| compound | symmetry | method | result |
|---|---|---|---|
| Pd4SrBaSi2 | P-6m2 | r2SCAN | magnitude of e²qQ/h at the Sr site 53.9 MHz; highest NQR transition frequency for Sr 8.99 MHz; electric field gradient (EFG) Vzz at silicon nuclei 3.31 ×10²¹ V/m²; Si quadrupolar asymmetry parameter ηQ 0.00 |
| LaZrGe3 | P63/mmc | r2SCAN | magnitude of e²qQ/h at the Zr site 17.0 MHz; highest NQR transition frequency for Zr 5.11 MHz; electric field gradient (EFG) Vzz at germanium nuclei -3.67 ×10²¹ V/m²; Ge quadrupolar asymmetry parameter ηQ 0.35; magnitude of e²qQ/h at the Ge site 17.4 MHz; highest NQR transition frequency for Ge 2.87 MHz |
| La3Zn2Ge | P-3m1 | r2SCAN | magnitude of e²qQ/h at the Ge site 4.55 MHz; highest NQR transition frequency for Ge 0.759 MHz |
| MgZn | Cmcm | r2SCAN | magnitude of e²qQ/h at the Zn site 14.3 MHz; highest NQR transition frequency for Zn 4.13 MHz |